DFT results

Within r2SCAN+rVV10, La2RhSe (Cmcm) is found to have a reflectance (450 nm) of 38 %, a reflectance (550 nm) of 42 %, a reflectance (633 nm) of 43 % and a reflectance (650 nm) of 42 %.
Within r2SCAN+rVV10, CrSbS3 (P2_1/m, No. 11) is found to have a hole mass within layers of 0.94 m_e, a hole density of states mass of 0.81 m_e, an effective density of valence states at 300 K of 1.8e+19 per cm³, a distance to the next valence band of its spin of 0.96 eV and a distance to the valence top of the other spin of 0.08 eV.
Cs2InScS4 (P-3m1, No. 164) was studied in PET-MAD-S 1.6 (machine-learned potential), where its bulk modulus equals 48 GPa.
TlCdCl3 (Pnma, No. 62) was studied in r2SCAN+rVV10, where its rms displacement along one axis at 298 K (Tl) equals 0.168 Å, its rms displacement along one axis at 298 K (Cd) equals 0.135 Å and its rms displacement along one axis at 298 K (Cl) equals 0.140 Å.
Within AM05, CaZnGe2 (R-3m) is found to have a density of states within about 0.2 eV of the Fermi level of 0.473 states/eV per atom.
Within r2SCAN+U, NiV2O6 (P-31m, No. 162) is found to have a field gradient Vzz (Ni) of -0.30 ×10²¹ V/m², a field gradient's asymmetry (Ni) of 0.00, a quadrupole coupling size (Ni) of 1.17 MHz, a highest NQR line (Ni) of 0.583 MHz, a field gradient Vzz (V) of 0.55 ×10²¹ V/m² and a field gradient's asymmetry (V) of 0.00.
ordered Ba0.5Sr0.5CaIn (P-3m1, No. 164) was studied in r2SCAN, where its quadrupole coupling size (Sr) equals 12.0 MHz, its highest NQR line (Sr) equals 1.99 MHz, its field gradient Vzz (Ca) equals 1.77 ×10²¹ V/m², its field gradient's asymmetry (Ca) equals 0.00, its quadrupole coupling size (Ca) equals 1.75 MHz and its highest NQR line (Ca) equals 0.375 MHz.
Within r2SCAN, ordered Al2CSe0.5S0.5 (I-4, No. 82) is found to have a refractive indices for light polarised (across c) of 2.538 and a refractive indices for light polarised (along c) of 2.466.
Within r2SCAN, CoNi4Be8 (P2/m, No. 10) is found to have a bulk modulus of 178 GPa.
Within r2SCAN, Sr2PdTeO6 (C2/m) is found to have a computed least direct gap of 1.74 eV and a computed band gap with spin-orbit coupling of 1.74 eV.
Ba3Fe2O5Br2 (I2_13, No. 199) was studied in r2SCAN+U, where its energy above hull equals 0.0 meV/atom and its density equals 4.93 g/cm³.
C22H14N2O2S (C2/c, No. 15) ((100)-plane biaxial strain: +1.6%) was studied in r2SCAN+D3(BJ) (remark: doubtful), where its hole mass (harmonic mean over directions) equals 6.773 m_e.